Computed values

According to r2SCAN+rVV10, triclinic C₁₄H₁₂BNO₈ (space group No. 2) has a cell volume (72 atoms) of 676.8 Å³ and a volume per atom of 9.400 Å³.

At the r2SCAN+rVV10 level, hexagonal WO₂ (space group No. 194) shows a volume of the conventional unit cell of 67.98 Å³ and a number of atoms in the cell of 6.

According to r2SCAN+rVV10, monoclinic HfSe₂I₂ (space group No. 12) has a cell volume (Z = 4) of 643.4 Å³.

At the r²SCAN level, monoclinic Pt₁₀TiZr (space group No. 12) shows a unit cell volume of 375.1 Å³, a number of formula units Z of 2 and a volume per atom of 15.63 Å³.

At the PBE+U level, orthorhombic CrCuCs₂O₄ (space group No. 36) shows a volume of the unit cell (32 atoms) of 643.5 Å³.

At the PET-MAD-S 1.6 (machine-learned potential) level, monoclinic Al₂InMg₂ (space group No. 10) shows a volume of the conventional unit cell of 100.4 Å³, a number of atoms in the cell of 5 and a volume per atom of 20.09 Å³.

At the r²SCAN level, rhombohedral Ta₂₅PmC₂₆ (space group No. 148) shows a unit cell volume (hexagonal axes) of 1763 Å³ and a number of formula units Z of 3.

At the r²SCAN level, monoclinic TiSc₃O₆ (space group No. 11) shows a unit cell volume (20 atoms) of 214.2 Å³.

At the r²SCAN level, A15 IrV₃ shows a cell volume (Z = 2) of 107.6 Å³.

At the r2SCAN+rVV10 level, TiO (space group P-6m2) shows a unit-cell volume (Z = 1) of 19.19 Å³.

According to PBE, TiW2 (space group Fmmm) has a unit cell volume (Z = 4) of 194.2 Å³.

According to r²SCAN, orthorhombic SnPd₅La₁₂ (space group No. 71) has a unit cell volume (Z = 2) of 1112 Å³.

According to PBE, B2O3 (space group Pna21) has a cell volume V of 261.8 Å³ and a number of atoms in the cell of 20.

At the r2SCAN+rVV10 level, tetragonal Pt₅SiP (space group No. 123) shows a conventional cell volume (7 atoms) of 103.4 Å³ and a volume per atom of 14.77 Å³.

At the LDA level, Ga2AsSb (space group P3m1) shows a unit cell volume (4 atoms) of 100.8 Å³.

According to PET-OMat-S (machine-learned potential), Co4Ge (space group C2/c) has a conventional cell volume (20 atoms) of 228.9 Å³.

According to PBEsol, Ta2VO6 (space group C2/m) has a cell volume V of 219.0 Å³ and a number of formula units Z of 2.

According to HSE06, tetragonal Zn₄Se₃S (space group No. 121) has a unit cell volume of 357.0 Å³ and a number of formula units Z of 2.

At the PBEsol+D3 level, orthorhombic Hg₄STe₃ (space group No. 25) shows a unit-cell volume of 250.3 Å³ and a number of formula units Z of 1.

According to PBEsol, In2CuAu (space group Amm2) has a unit cell volume of 154.0 Å³, a number of formula units Z of 2 and a volume per atom of 19.25 Å³.

According to PET-OMat-S (machine-learned potential), orthorhombic PdZn₂PtLa₄ (space group No. 25) has a unit-cell volume of 213.1 Å³, a number of formula units Z of 1 and a volume per atom of 26.64 Å³.

According to r²SCAN, trigonal Au₇Pd₂ (space group No. 162) has a unit cell volume of 152.1 Å³ and a number of atoms in the cell of 9.

At the r²SCAN level, cubic CdAu₄Gd₃ (space group No. 229) shows a conventional cell volume (16 atoms) of 363.4 Å³.

According to PET-OMAD-S (machine-learned potential), orthorhombic AlSc₂N₃ (space group No. 36) has a unit cell volume (24 atoms) of 289.9 Å³.

At the r²SCAN level, orthorhombic Bi₂Tl₅Cs (space group No. 71) shows a conventional cell volume (Z = 2) of 597.4 Å³.

At the r2SCAN+U level, orthorhombic WY₃O₇ (space group No. 63) shows a conventional cell volume (Z = 4) of 574.6 Å³.

At the rigid-ion Morse (force field) level, Ba2SrZr3O9 (space group P-3m1) shows a conventional cell volume of 219.7 Å³ and a number of atoms in the cell of 15.

According to PBEsol, monoclinic SeO₂ (space group No. 9) has a cell volume (12 atoms) of 181.4 Å³.

According to LDA, cubic PtRhSi (space group No. 216) has a cell volume V (12 atoms) of 172.2 Å³.

At the PBEsol level, triclinic Al₅Zn₂Zr (space group No. 2) shows a cell volume (Z = 1) of 132.7 Å³.

According to r²SCAN, tetragonal Zn₂Rh₄CoHf (space group No. 123) has a conventional cell volume (Z = 1) of 113.0 Å³.

At the GAM level, tetragonal BiAgS₂ (space group No. 99) shows a volume of the unit cell of 104.1 Å³, a number of atoms in the cell of 4 and a volume per atom of 26.02 Å³.